## CrMnFeGa (space group I-4m2)
r²SCAN results
site-resolved magnetic moment (Cr): -3.16 μB
site-resolved magnetic moment (Mn): 3.30 μB
site-resolved magnetic moment (Fe): 2.44 μB
site-resolved magnetic moment (Ga): -0.08 μB

## AlInGaBAs4 (space group Pm), P = 1.5 GPa
HSE results
remark: without LO-TO splitting
maximum zone-center phonon frequency (no LO-TO splitting): 595 cm-1